Simulation summary

Ga1 Si1 Sr2 (space group C2) by MACE-MPA-0 (machine-learned potential) -> volume 29.4 Å³ per atom
Be22 Mo1 (space group Fd-3m) by r²SCAN -> unscreened plasma energy of free electrons 3.81 eV, sunlight absorbed by an opaque piece 43 %, daylight through a 10 nm film 18 %, mean interband ε2 from 800 to 2500 nm 31
Al5 Mn2 V1 (space group I4/mmm) by r²SCAN (remark: metallic, and in good metals electrons carry most of the heat) -> bulk over shear modulus 1.14, longitudinal sound speed 7.34 km/s, transverse sound speed 4.67 km/s, mean sound speed 5.14 km/s, Debye temperature 634 K, minimum lattice thermal conductivity 1.6 W/(m K)
TiNi5 (space group Cmmm) by r²SCAN -> energy of formation -0.26 eV per atom